Within r2SCAN+rVV10, AlSb₂S₄Br in C2/m is found to have a bromine 4p occupation number per atom of 5.5 and an occupied Br 4p band center relative to the valence band maximum of -1.94 eV.

HgZn3O4 in Pmn21 was studied in r2SCAN+SOC (remark: The undoped crystal's own electrons and holes change the coefficient by 10 μV/K or more up to 10¹⁹ per cm³ at 300 K, up to 10²⁰ at 600 K and up to 10²⁰ at 900 K, and the second set's often at heavier doping and lower temperature too. Those values, of which some even have their sign reversed, hang on the gap, and on giving electrons and holes the same relaxation time. r2SCAN usually makes a gap too narrow. HSE06 gives these bands a gap of 1.22 eV), where its σc/τ (undoped, 300 K) equals 0.19 ×10¹⁸ per Ω m s, its σc/τ (undoped, 600 K) equals 1.1 ×10¹⁸ per Ω m s and its σc/τ (undoped, 900 K) equals 2.6 ×10¹⁸ per Ω m s.

Within DFT-r2SCAN, Cu₃La₄Ge in Pmm2 is found to have a bare plasma frequency ωpl of 1.91 eV, a r.m.s. Fermi speed of 2.07 ×10⁵ m/s, a ρ0λ product of 32.0 ×10⁻¹⁶ Ω m², a min. plasma freq. of 0.85 eV, an ωp,max of 2.33 eV and a ρλ product along the best axis of 22.7 ×10⁻¹⁶ Ω m².

Within DFT-r2SCAN, RuLa₃ in Pnma is found to have a stiffness matrix element C44 of 10.5 GPa, a stiffness matrix element C55 of 13.7 GPa and a stiffness matrix element C66 of 12.0 GPa.

BaLa5Sb6 in C2/m was studied in r2SCAN+rVV10, where its stiffness matrix element C11 equals 81.5 GPa, its stiffness matrix element C12 equals 29.7 GPa, its stiffness matrix element C13 equals 42.8 GPa, its stiffness matrix element C22 equals 82.8 GPa, its stiffness matrix element C23 equals 42.7 GPa and its stiffness matrix element C33 equals 68.9 GPa.

A (0 0 1)-oriented surface of tetragonal potassium hexafluoroantimonate(V) in P4₂/mcm was studied in DFT-r2SCAN, where its surface energy equals 0.21 J m-2.

Within r2SCAN+U, alpha-Cr₂SrO₄ is found to have a Pugh's ratio B/G of 2.13, a longitudinal sound velocity vL of 6.73 km/s, a shear-wave speed cs of 3.61 km/s, a mean sound velocity vm of 4.03 km/s, a Debye temperature TD of 517 K and a lower limit of lattice thermal conductivity of 1.4 W m-1 K-1.

Cu₂PbTl₃F₉ in C2 was studied in r2SCAN+U, where its formation energy equals -2.04 eV/atom.

LiLaYC3O9F in P3m1 was studied in DFT-r2SCAN, where its low-frequency dielectric constant equals 15.1.

Zn₂Pd₈Mn in C2/m was studied in DFT-r2SCAN, where its principal component of the electric field gradient at the manganese site equals -0.71 ×10²¹ V/m², its EFG asymmetry parameter η at the Mn site equals 0.58, its modulus of the manganese nuclear quadrupole coupling e²Qq/h equals 5.69 MHz, its Mn NQR frequency ν_NQR (highest line) equals 1.61 MHz, its principal component of the electric field gradient at the zinc site equals -1.65 ×10²¹ V/m² and its EFG asymmetry parameter η at the Zn site equals 0.10.

P-type carriers in Bi₂Ni₄ZrHf₂Sb₂ in I4̄2m was studied in r2SCAN+SOC (remark: The undoped crystal's own electrons and holes change the coefficient by 10 μV/K or more up to 10¹⁸ per cm³ at 600 K and up to 10¹⁹ at 900 K, and the second set's often at heavier doping and lower temperature too. Those values, of which some even have their sign reversed, hang on the gap, and on giving electrons and holes the same relaxation time. HSE06 gives these bands a gap of 0.61 eV), where its maximum power factor per unit relaxation time (PF/τ) at 300 K equals 8.8 ×10¹⁰ W/(m K² s), its maximum power factor per unit relaxation time (PF/τ) at 600 K equals 20 ×10¹⁰ W/(m K² s) and its maximum power factor per unit relaxation time (PF/τ) at 900 K equals 33 ×10¹⁰ W/(m K² s).

Within DFT-HSE06, CaLaRu2Sn2 in P4mm is found to have a lowest q = 0 optical phonon frequency ν_opt (minus sign if imaginary) of 84.73 cm-1.